* Lu2OsAl3 [No. 194]: DFT (r2SCAN) unit-cell volume 465.8 Å³, number of atoms in the cell 24
* Ga4NAs3 [No. 8]: hybrid DFT (HSE06) unit-cell volume 312.8 Å³, number of atoms in the cell 16
* Pd [Im-3m]: TPSS unit-cell volume 30.01 Å³, number of atoms in the cell 2
* BaHg2Sb2 [No. 164]: DFT (r2SCAN) unit-cell volume 164.5 Å³, number of atoms in the cell 5, volume per atom 32.91 Å³
* Co2AgCu2In [No. 156]: DFT (PBEsol) unit-cell volume (6 atoms) 79.76 Å³, volume per atom 13.29 Å³
* Cd4Mg4Se3Te5 [Pm]: PET-OMat-S (machine-learned potential) unit-cell volume (16 atoms) 522.0 Å³
* La2RhNiB2N2 [No. 115]: HSE12 unit-cell volume 106.3 Å³, number of atoms in the cell 8, volume per atom 13.29 Å³
* ZnCd3Hg2Se4Te2 [No. 8]: DFT (PBEsol) unit-cell volume (24 atoms) 701.0 Å³
* PbI2 [No. 194]: rev-vdW-DF2 unit-cell volume 251.7 Å³, number of formula units Z 2
* ScPd2Cu [No. 123]: DFT (LDA) unit-cell volume 56.56 Å³, number of atoms in the cell 4
* ScPt6Ga [No. 123]: SevenNet-l3i5 (machine-learned potential) unit-cell volume 126.0 Å³, number of formula units Z 1
* Tb2S3 [R-3c]: DFT (r2SCAN) unit-cell volume (hexagonal axes, Z = 6) 768.6 Å³
* Sb3AsO2S4 [No. 8]: MACE-MPA-0+D3(BJ) (machine-learned potential) unit-cell volume (Z = 2) 408.2 Å³
* TiTaW2 [No. 47]: DFT (PBEsol) unit-cell volume 64.13 Å³, number of formula units Z 1
* TiZn2Al5 [No. 2]: PET-OMAD-S (machine-learned potential) unit-cell volume 124.1 Å³, number of formula units Z 1
* ScZr6N8 [No. 225]: DFT (r2SCAN) unit-cell volume (60 atoms) 748.2 Å³